Calculated properties

## ordered Cu2In0.5Al0.5 in F-43m
r2SCAN results
field gradient Vzz (Cu): -7.15 ×10²¹ V/m²
field gradient's asymmetry (Cu): 0.00
quadrupole coupling size (Cu): 38.0 MHz
highest NQR line (Cu): 19.0 MHz
field gradient Vzz (In): 0.00 ×10²¹ V/m²
field gradient Vzz (Al): 0.00 ×10²¹ V/m²

## Ca4Pd2Ag3 in P-3m1
r2SCAN results
interband ε2 (0.5 eV): 67
interband ε2 (0.75 eV): 35
interband ε2 (1 eV): 25
interband ε2 (1.25 eV): 25
interband ε2 (1.5 eV): 21
interband ε2 (2 eV): 9.7

## NbS2H, ultrathin sheet, two monolayers stacked with a 180° twist, sulfur above niobium
HSE06+D3 results
electron affinity: 4.10 eV

## WC-type NbN, dilute Al dopant
r2SCAN results
remark: it replaces Nb
heat of solution at saturation: 3.39 eV
change of volume: -3.0 Å³ per solute atom

## LaRhPtIn2 in P4/nmm
r2SCAN results
states at the Fermi level: 0.55 per eV per atom

## Ba7Br2Cl12 in P-6
r2SCAN with spin–orbit coupling results
valence spin splitting: 0.00 meV
conduction spin splitting: 0.00 meV

## Cs2PdH4 in P42/mnm
r2SCAN+rVV10 results
remark: without LO-TO splitting
highest zone-center phonon frequency: 1868 cm⁻¹

## PbRu2O6 in P-31m
r2SCAN results
largest atomic moment: 1.34 μB
magnetisation: 0.00 T
lead of parallel spins over the best other order: -219 meV per magnetic atom

## HfZr2Pt3 in Immm
PET-MAD-S 1.6 (machine-learned potential) results
shear modulus (Hill average): 57.33 GPa
Young's modulus (Hill average): 154.3 GPa
highest zone-centre vibration of the computed cell: 182.9 cm⁻¹
Poisson's ratio (Hill average): 0.346
longitudinal speed of sound in a polycrystal: 4.202 km/s
transverse speed of sound in a polycrystal: 2.038 km/s

## ZrTi3N2 in Amm2
PBEsol results
lowest optical phonon at the zone centre (negative if imaginary): 70.56 cm⁻¹

## SrHfO3 in Pnma, Cl_O, 4c site at fractional coordinates (0.48, 0.25, 0.57), growth optimized for forming this defect
r2SCAN with HSE06 band edges results
formation energy with Fermi level in mid gap: 0.70 eV

## ordered CdS0.75Te0.25 in Cm
PBEsol results
lowest optical phonon at the zone centre (negative if imaginary): 29.29 cm⁻¹

## amorphous Si77Y18Al5 oxynitride with 37% N
r2SCAN results
remark: a learned potential made the glass
formation energy: -2.313 eV/atom

## ZrF4 in P21/c, Sb_Zr, in the growth environment that most promotes this defect
r2SCAN with HSE06 band edges results
formation energy with Fermi level at valence band top (charge +1): -3.16 eV
formation energy with Fermi level at valence band top (charge 0): 1.49 eV
formation energy with Fermi level at valence band top (charge -1): 5.60 eV

## MgLaZnIn2 in I-4m2
PET-OMat-S (machine-learned potential) results
formation energy: -0.34 eV per atom

## CaO2 in C2/c, valence-band holes
r2SCAN with spin–orbit coupling results
Seebeck coefficient at 900 K (doping 1e+18 per cm³): 871 μV/K
Seebeck coefficient at 900 K (doping 1e+19 per cm³): 672 μV/K
Seebeck coefficient at 900 K (doping 1e+20 per cm³): 474 μV/K
Seebeck coefficient at 900 K (doping 1e+21 per cm³): 278 μV/K

## Pd4Cu5Ge in P4/m
r2SCAN results
bulk modulus: 170 GPa

## Fr2RbGdF6 in Fm-3m
r2SCAN results
remark: has imaginary modes
most imaginary phonon frequency: -60 cm-1
highest phonon frequency: 482 cm-1

## IrPt3Rh4 in R-3m
PBEsol results
transverse speed of sound in a polycrystal: 2.859 km/s
elastic Debye temperature: 393.1 K

## V4SiSb2 in I4/mcm, (101)-oriented surface, 8.4 Å thick
HSE06 results
density of states within about 0.2 eV of the Fermi level: 0.421 states/eV per atom

## CH5N7O3 in C2/c
r2SCAN+rVV10 results
mean electron effective mass: 6.70 electron masses

## Ca2Al2O5 in Fmmm, F on O's site, site 8f at 0.25 0.25 0.25, in the growth that favours it most
r2SCAN with HSE06 band edges results
remark: further charges may be stable
formation energy with Fermi level at valence band top (charge +1): -2.73 eV
formation energy with Fermi level at valence band top (charge 0): 2.28 eV
formation energy with Fermi level at valence band top (charge -1): 7.12 eV

## NH4CsF2 in Pnma
r2SCAN results
electron Frohlich coupling: 4.78
electron polaron binding: 213 meV
electron polaron mass: 1.8 m_e
mean longitudinal polar phonon: 42 meV

## TiSnGe2O8 in Imm2
PBEsol results
formation energy: -2.04 eV per atom

## Ba4SrO5 in I4/m, holes
HSE06 with spin–orbit coupling results
Seebeck coefficient at 900 K (doping 1e+18 per cm³): 803 μV/K
Seebeck coefficient at 900 K (doping 1e+19 per cm³): 605 μV/K
Seebeck coefficient at 900 K (doping 1e+20 per cm³): 408 μV/K
Seebeck coefficient at 900 K (doping 1e+21 per cm³): 222 μV/K

## Mg5S2SeTe2 in Cm
r2SCAN results
highest zone-centre vibration of the computed cell: 348.7 cm⁻¹

## TlNdBr4 in C2/c
r2SCAN+rVV10 results
formation energy: -1.69 eV per atom

## Cs2Rb2OBr2 in I4/mmm, F_O, 1 out of 5
r2SCAN results
lattice constant a: 5.531 Å
lattice constant c: 18.07 Å
mean distance from the doped site to its 6 nearest neighbours: 2.889 Å
change in volume per atom: 1.109 %

## TlNdMgCl6 in P-31c
r2SCAN+rVV10 results
remark: 4f levels left out
calculated least direct gap: 4.38 eV
calculated band gap with spin-orbit coupling: 4.32 eV
calculated least direct gap with spin-orbit coupling: 4.34 eV

## MoCoSi4 in R-3m
MACE-MPA-0 (machine-learned potential) results
remark: without LO-TO splitting
highest zone-center phonon frequency: 391 cm⁻¹

## Pu2C3-type Y2C3, XPS Y 3d5/2 signal
HSE06 results
binding energy from the Fermi level: 154.75 eV

## Ba3Pd4Si4 in Immm
r2SCAN results
unscreened plasma energy of free electrons: 3.36 eV
least unscreened plasma energy over polarisations: 2.50 eV
lowest plasmon: 11.94 eV
plasmonic quality −ε1/ε2 at 633 nm: 0.53
sunlight absorbed by an opaque piece: 44 %
daylight through a 10 nm film: 47 %